Computed values

formula  symmetry  system  method  result  experimental value
CaB2S4  Cccm  p-type transport  HSE06 + spin-orbit coupling  maximum S²σ/τ at room temperature 14 ×10¹⁰ W/(m K² s); maximum S²σ/τ at 600 K 35 ×10¹⁰ W/(m K² s); maximum S²σ/τ at 900 K 56 ×10¹⁰ W/(m K² s)  -
α-CsReO4  -  -  DFT (r2SCAN)  me* 3.50 m₀  -
MnFe2  I4/mmm  -  DFT (r2SCAN)  ε2 at 3 eV excluding the intraband (Drude) term 16; ε2 at 5 eV excluding the intraband (Drude) term 7.4  -
HfWSe2Te2  P-6m2  at the lattice parameters of VWSe2Te2  r2SCAN+rVV10  min. optical phonon freq. at Γ (imag. as negative) 24.78 1/cm  -
BaSmFe2O5  P4/mmm  -  DFT (r2SCAN)  TN (without 4f moments) 562 K; mean-field transition temperature TMF without 4f moments 863 K; Curie-Weiss temperature ΘCW (4f moments not included) -175 K; magnon bandwidth W 145 meV; maximum magnon velocity 27 km/s  -
NiAgSn6  R-3  -  DFT (r2SCAN)  3d-projected local density of states at the Fermi level per eV per nickel atom 0.32; 4d-projected local density of states at the Fermi level per eV per silver atom 0.040; 5s-projected local density of states at the Fermi level per eV per tin atom 0.069; 5p-projected local density of states at the Fermi level per eV per tin atom 0.38  -
In5Te3  Cmcm  -  r2SCAN+rVV10  real part of the relative permittivity at 633 nm 4.2; optical dielectric constant (imaginary part, 633 nm) 32  -
Ta2VPt3  Pmma  -  DFT (r2SCAN)  shear modulus μ 120 GPa; E-modulus 311 GPa; Poisson ratio (ν) 0.29; crystal density 17.7 g/cm^3; inverse volume compressibility 246 GPa; Ranganathan–Ostoja-Starzewski anisotropy index 0.30  -
Zn2AlO2N  Cmc2_1  -  hybrid DFT (HSE06)  HSE06 lattice thermal conductivity in the a direction at room temperature from the phonon BTE 24.18 W/(m K); lattice thermal conductivity along the b axis at room temperature from the Boltzmann transport equation with HSE06 26.83 W/(m K); lattice thermal conductivity along the c axis at room temperature (BTE, HSE06) 26.65 W/(m K); thermal-conductivity-weighted median phonon mean free path at room temperature from HSE06 BTE calculations 235.3 nm; Tr(κL)/3 of the isotope-pure crystal at room temperature from the phonon Boltzmann equation with HSE06 27.16 W/(m K); four-phonon scattering fraction for heat-carrying phonons at room temperature (BTE, HSE06) 5.8 %  -
K2CdPb  Cmcm  at 300 K  DFT (r2SCAN)  lattice thermal conductivity along the a axis within a single 100 nm grain 0.44 W/(m K); grain-interior phonon thermal conductivity parallel to b at 100 nm grain size 0.42 W/(m K); lattice thermal conductivity along the c axis within a single 100 nm grain 0.58 W/(m K)  -
Sn3ZrS3Se5  P3m1  -  v2-sregTM  direction-averaged hole mass mh (harmonic mean) 0.705 m₀  -
Lu2MoO6  I-42m  -  DFT (r2SCAN)  linear pressure coefficient of Eg -15.9 meV/GPa; calculated V(dE_g/dV) 2.29 eV; calculated V(∂Eg^dir/∂V) 1.21 eV; inverse volume compressibility 144 GPa  -
La3Bi2Te  Immm  -  SG4  N(E) within ~0.2 eV of EF 0.368 states/eV per atom  -
Hf3C2  R-3m  -  DFT (r2SCAN)  reflectance trough wavelength 740 nm; reflectance at the local minimum of the reflection spectrum 40 %  -
AgBIF4  C2/m  -  r2SCAN+rVV10  average Bader volume per Ag atom 18.7 Å^3; average Bader volume per B atom 1.0 Å^3; average Bader volume per I atom 36.7 Å^3; average Bader volume per F atom 14.3 Å^3  -
Sc2MgPd2  Immm  -  DFT (r2SCAN)  dNN(Pd–Pd) 2.63 Å; distance between the nearest magnesium and palladium atoms 2.66 Å; distance between the nearest scandium and palladium atoms 2.75 Å  -
BeHgGe2As4  I-42m  -  hybrid DFT (HSE06)  V/N 22.3 A^3/atom  -
Ba3ScRuAsO4  P4/nmm  -  r2SCAN+rVV10  shear modulus μ 21 GPa; E-modulus 58 GPa  -
SrLa2Ru  R-3m  -  DFT (r2SCAN)  distance between the nearest lanthanum and ruthenium atoms 2.84 Å; dNN(Sr–Sr) 4.19 Å  -
RbTlSe3  Cmc2_1  -  r2SCAN+rVV10  a-axis hole effective mass 1.0 m₀; c-axis hole mass mh,c 2.1 m₀; effective hole mass parallel to b 2.1 m₀  -
BaMg7Zn5  Imm2  -  DFT (r2SCAN)  ε2 at 0.5 eV excluding the intraband (Drude) term 121; ε2 at 0.75 eV excluding the intraband (Drude) term 85; ε2 at 1 eV excluding the intraband (Drude) term 58; ε2 at 1.25 eV excluding the intraband (Drude) term 58; ε2 at 1.5 eV excluding the intraband (Drude) term 45; ε2 at 2 eV excluding the intraband (Drude) term 21  -
Na2CdTeS  P3m1  -  r2SCAN+rVV10  S c-axis RMS displacement at 298 K 0.126 Å; 298 K rms displacement ⟨u_⊥c²⟩^(1/2) of sulfur atoms 0.122 Å  -
β-tridymite SiO2  -  +2.25% [11-20]/[0001] shear strain  HSE06+BSE  exciton binding energy (lowest direct state) 1.377 eV; refractive index at λ = 589 nm from the Bethe–Salpeter equation 1.496  unstrained SiO2 (tridymite, P63/mmc): refractive index = 1.47 (high-temperature polymorph); unstrained SiO2 (α-quartz, P3121): exciton binding energy = 0.6 eV (single crystal, approximate, absorption edge minus first exciton peak)
Sc2ZrPt2  P4/mbm  -  DFT (r2SCAN)  ε2 at 3 eV excluding the intraband (Drude) term 10; ε2 at 5 eV excluding the intraband (Drude) term 8.0  -
Rb3Sc3CrSe8  R-3m  -  r2SCAN+rVV10  net magnetic moment μ 0.18 μ_B/atom  -
ReOF4  C2/c  -  r2SCAN+rVV10 shifted to the HSE06 gap  direct absorption edge (α = 1 μm⁻¹) 3.26 eV; calculated absorption onset relative to the band gap 0.19 eV; direct absorption edge (α = 10 μm⁻¹) 6.66 eV; optical absorption coefficient for vertical transitions at a wavelength of 589 nm 0.00 per μm; photovoltaic efficiency limit of a 0.5 μm film from direct optical transitions 2.1 %  -
film of Co (0001) on polar orthorhombic hafnia-type ZrO2 (100)  -  -  r2SCAN+rVV10 with HSE06 band edges  Ec − EF at the interface 1.56 eV  -
Ba2AgUO6  C2/m  -  DFT (r2SCAN)  effective hole mass parallel to b 0.73 m₀; hole effective mass mh* at 2° from [001] 3.6 m₀  -
Au2ZnSb  R-3m  -  DFT (r2SCAN)  absolute value of eQV_zz/h at the antimony nucleus 117 MHz; highest Sb NQR frequency 35.2 MHz  -
Mg3Si2  P4/mbm  -  DFT (r2SCAN)  hyperbolic bandwidth 0.00 eV; average interband ε₂ between 800 and 2500 nm 17  -
Na3DyCl6  P2_1/c  Mg(Dy), at the allowed chemical potentials that minimize its formation energy  r2SCAN+rVV10 with HSE06 band edges  formation energy for EF in the middle of the band gap -0.18 eV  -
LaYRh2  Amm2  -  DFT (r2SCAN)  stiffness matrix element C11 116 GPa; stiffness matrix element C12 83.6 GPa; stiffness matrix element C13 87.8 GPa; stiffness matrix element C22 119 GPa; stiffness matrix element C23 63.4 GPa; stiffness matrix element C33 118 GPa  -